Calculated properties

When CaSc4Ni5 (P4/mmm) is calculated with MACE-MPA-0 (machine-learned potential), the cell volume (Z = 1) is 167.6 Å³. When MoSiC2 (P3m1, no. 156) is calculated with DFT-PBEsol, the unit cell volume (Z = 1) is 45.91 Å³ and the volume per atom is 11.48 Å³. We ran PET-OMat-S (machine-learned potential) on RuPtS4 (Cmmm, no. 65) and found that its unit-cell volume (12 atoms) is 219.0 Å³. We ran DFT-HSE06 on BaGdO3 (R-3c, no. 167) and found that its volume of the unit cell (hexagonal axes, Z = 6) is 505.2 Å³. We ran DFT-r2SCAN on Cs8KAu4 (I4/m, no. 87) and found that its volume of the conventional unit cell (Z = 2) is 1771 Å³. We ran DFT-PBEsol on Ba4P2O (Cmce, no. 64) and found that its cell volume is 856.6 Å³, its number of formula units Z is 4 and its volume per atom is 30.59 Å³. We ran MACE-MPA-0 (machine-learned potential) on Sr3ZrTi2O9 (P-3m1) and found that its cell volume V (15 atoms) is 195.9 Å³. When NaSr2LaSe4 (P2/m, no. 10) is calculated with PET-OMAD-S (machine-learned potential), the unit cell volume is 230.6 Å³ and the number of atoms in the cell is 8. When In4Te2S (P2/m) is calculated with r2SCAN+rVV10, the cell volume is 840.3 Å³, the number of atoms in the cell is 28 and the volume per atom is 30.01 Å³. When La2Rh2Au (P4/mbm, no. 127) is calculated with DFT-r2SCAN, the cell volume V (Z = 2) is 222.6 Å³ and the volume per atom is 22.26 Å³. When Y2N (P-3m1, no. 164) is calculated with SevenNet-l3i5 (machine-learned potential), the cell volume V is 62.92 Å³ and the number of formula units Z is 1. When Ag2CaSnS4 (I-42m) is calculated with DFT-HSE06, the volume of the unit cell is 414.2 Å³ and the number of atoms in the cell is 16. We ran r2SCAN+rVV10 on LaLuTe3 (Pnma) and found that its cell volume (Z = 12) is 1963 Å³. We ran DFT-r2SCAN on Ti2Ta2Ru (I4/mmm) and found that its volume of the unit cell (10 atoms) is 163.6 Å³ and its volume per atom is 16.36 Å³. We ran DFT-r2SCAN on LiCu2Ge (Fm-3m, no. 225) and found that its volume of the unit cell is 199.9 Å³ and its number of formula units Z is 4. When AuCuZn2 (Pmmn, no. 59) is calculated with HSEsol, the unit cell volume (8 atoms) is 112.0 Å³. When Hf4PbC2As (P-6m2) is calculated with DFT-r2SCAN, the volume of the unit cell is 134.5 Å³, the number of formula units Z is 1 and the volume per atom is 16.81 Å³. When NaAs3 (R-3m, no. 166) is calculated with DFT-PBEsol, the volume of the conventional unit cell (hexagonal axes) is 396.6 Å³, the number of formula units Z is 3 and the volume per atom is 33.05 Å³. When 211 MAX phase Hf2AlC is calculated with DFT (LDA), the cell volume (8 atoms) is 127.2 Å³ and the volume per atom is 15.90 Å³. We ran DFT-r2SCAN on Cs2TaVN4 (F-43m, no. 216) and found that its volume of the unit cell is 634.9 Å³ and its number of atoms in the cell is 32. When α-TiAu is calculated with BLYP, the volume of the unit cell is 72.32 Å³ and the number of formula units Z is 2. We ran SevenNet-0 (machine-learned potential) on GaScN2 (C2/m, no. 12) and found that its unit cell volume is 258.2 Å³ and its number of formula units Z is 6. When Ag2CuZn (C2/m, no. 12) is calculated with DFT-PBEsol, the unit-cell volume (Z = 2) is 117.9 Å³. When La3Ni4Si2 (C2/m, no. 12) is calculated with DFT-PBEsol, the cell volume is 341.1 Å³, the number of atoms in the cell is 18 and the volume per atom is 18.95 Å³. We ran r2SCANh on calcite-type FeBO3 and found that its unit cell volume (hexagonal axes, Z = 6) is 266.7 Å³. We ran DFT-PBE on PbSiAs2 (R3m, no. 160) and found that its volume of the conventional unit cell (hexagonal axes) is 345.7 Å³, its number of atoms in the cell is 12 and its volume per atom is 28.81 Å³. When PbCdSSe (R3m, no. 160) is calculated with PET-OMat-S (machine-learned potential), the cell volume V (hexagonal axes, 12 atoms) is 390.0 Å³ and the volume per atom is 32.50 Å³. We ran DFT-r2SCAN on Ir2Pt3 (R-3m) and found that its volume of the unit cell (hexagonal axes, Z = 3) is 222.9 Å³. We ran DFT-r2SCAN on CuMo2O7 (P-1) and found that its conventional cell volume (Z = 2) is 243.6 Å³ and its volume per atom is 12.18 Å³. When BaPd2Zn3 (P6/mmm) is calculated with DFT-r2SCAN, the cell volume (6 atoms) is 117.3 Å³. We ran HSEsol on TlBiTe2 (R-3m, no. 166) and found that its unit cell volume (hexagonal axes) is 406.7 Å³ and its number of atoms in the cell is 12. When LaAu3 (P63/mmc, no. 194) is calculated with DFT-HSE06, the unit-cell volume (Z = 2) is 181.4 Å³ and the volume per atom is 22.67 Å³.